Simulation summary

With r²SCAN, we obtain for V₃Rh₃Pd₂ [#47] a convex hull distance ΔE_hull of 75 meV per atom, an E_coh per atom of 5.13 eV per atom, a density of states at the Fermi level of 0.78 per eV per atom, an unrenormalised electronic heat capacity coefficient of 14.72 mJ/(mol K²) and a density ρ of 10.07 g/cm^3.
Calculations on MnCo₄Ga₃ [#47] with r²SCAN yield a convex hull distance ΔE_hull of 8 meV per atom, an E_coh per atom of 4.04 eV per atom, a density of states at the Fermi level of 0.35 per eV per atom, an unrenormalised electronic heat capacity coefficient of 6.56 mJ/(mol K²) and a density ρ of 8.83 g/cm^3.
With r²SCAN, we obtain for LaYIn [#194] a convex hull distance ΔE_hull of 26 meV per atom, an E_coh per atom of 3.96 eV per atom, a density of states at the Fermi level of 0.94 per eV per atom, an unrenormalised electronic heat capacity coefficient of 6.66 mJ/(mol K²) and a density ρ of 6.18 g/cm^3.
Calculations on TiPd₄Au₄ [#139] with r²SCAN yield a convex hull distance ΔE_hull of 0.0 meV per atom, an E_coh per atom of 4.22 eV per atom, a density of states at the Fermi level of 0.26 per eV per atom, an unrenormalised electronic heat capacity coefficient of 5.40 mJ/(mol K²), a density ρ of 14.54 g/cm^3 and a formation energy per atom including spin-orbit coupling of -0.364 eV per atom.
Calculations on ScCr₂S₄ [#74] with r²SCAN yield a convex hull distance ΔE_hull of 67 meV per atom, an E_coh per atom of 4.62 eV per atom, a density of states at the Fermi level of 0.36 per eV per atom, an unrenormalised electronic heat capacity coefficient of 5.88 mJ/(mol K²) and a density ρ of 3.55 g/cm^3.
With r²SCAN, we obtain for Mn2NbSi [Fm-3m] a convex hull distance ΔE_hull of 232 meV per atom, an E_coh per atom of 4.61 eV per atom, a density of states at the Fermi level of 0.34 per eV per atom, an unrenormalised electronic heat capacity coefficient of 3.16 mJ/(mol K²) and a density ρ of 6.83 g/cm^3.
With r²SCAN, we obtain for La₃Cu₂Sn₇ [#65] a convex hull distance ΔE_hull of 36 meV per atom, an E_coh per atom of 4.09 eV per atom, a density of states at the Fermi level of 0.42 per eV per atom, an unrenormalised electronic heat capacity coefficient of 11.8 mJ/(mol K²), a density ρ of 7.44 g/cm^3 and a formation energy per atom including spin-orbit coupling of -0.559 eV per atom.
With r²SCAN, we obtain for Y₄AuAl₃ [#123] a convex hull distance ΔE_hull of 57 meV per atom, an E_coh per atom of 4.38 eV per atom, a density of states at the Fermi level of 0.52 per eV per atom, an unrenormalised electronic heat capacity coefficient of 9.92 mJ/(mol K²), a density ρ of 5.61 g/cm^3 and a formation energy per atom including spin-orbit coupling of -0.553 eV per atom.